[MACE-MPA-0 (machine-learned potential)] MgSiO3 (magnesium metasilicate) (space group C2/m): unit cell volume (Z = 4) = 208.4 Å³
[r2SCAN+U] LiSrFeF6 (space group P2_1/c): unit cell volume (Z = 4) = 471.6 Å³
[PET-OMat-S (machine-learned potential)] HfW5N6 (space group P-6m2): unit cell volume (Z = 1) = 125.6 Å³
[GGA-PBEsol] Sb2Se (space group I41/amd): unit cell volume (Z = 4) = 335.5 Å³